{"formula": "In4NSb3", "sg": "#23", "xc": "PBEsol", "unit-cell volume (16 atoms) [Å³]": 377.3}
{"formula": "δ-MoN", "sg": "#186", "xc": "r²SCAN", "unit cell volume [Å³]": 160.8, "number of atoms in the cell": 16, "volume per atom [Å³]": 10.05}
{"formula": "Hg6S4SeTe", "sg": "#156", "xc": "PET-OMat-S (machine-learned potential)", "unit cell volume (12 atoms) [Å³]": 350.2, "volume per atom [Å³]": 29.19}
{"formula": "WSiC2", "sg": "#186", "xc": "LDA", "unit cell volume (Z = 2) [Å³]": 90.59}
{"formula": "Li3Bi", "sg": "P63/mmc", "xc": "SCAN", "cell volume V (8 atoms) [Å³]": 168.8}
{"formula": "MgZnF4", "sg": "Cmmm", "xc": "PET-MAD-S 1.6 (machine-learned potential)", "unit cell volume [Å³]": 134.2, "number of formula units Z": 2}
{"formula": "PrFe(CN)6·4H2O", "sg": "Cmcm", "xc": "r2SCAN+rVV10", "volume of the conventional unit cell (104 atoms) [Å³]": 1299}
{"formula": "Pb2TiSnO6", "sg": "#123", "xc": "PBE", "conventional cell volume (10 atoms) [Å³]": 132.3}
{"formula": "A15 Nb3Ga", "sg": "#223", "xc": "PET-OMAD-S (machine-learned potential)", "volume of the conventional unit cell (8 atoms) [Å³]": 134.4}
{"formula": "Sr2ScMoO6", "sg": "P21/c", "xc": "r2SCAN+U", "unit cell volume [Å³]": 258.4, "number of atoms in the cell": 20}
{"formula": "LiMgMn2Te4", "sg": "I-4", "xc": "r²SCAN", "unit cell volume (Z = 2) [Å³]": 506.1}
{"formula": "Li8Ta2S9", "sg": "#2", "xc": "r²SCAN", "unit cell volume (19 atoms) [Å³]": 411.5}
{"formula": "K2Au2SnS4", "sg": "P-1", "xc": "r2SCANh", "cell volume [Å³]": 496.4, "number of atoms in the cell": 18}
{"formula": "LiNbO3-type ZnGeO3", "sg": "R3c", "xc": "PBEsol", "volume of the unit cell (hexagonal axes) [Å³]": 287.5, "number of formula units Z": 6}
{"formula": "BaFe4O7", "sg": "#149", "xc": "r2SCAN+U", "volume of the conventional unit cell [Å³]": 159.8, "number of atoms in the cell": 12}
{"formula": "Hf4W", "sg": "#87", "xc": "r²SCAN", "volume of the conventional unit cell [Å³]": 209.4, "number of formula units Z": 2}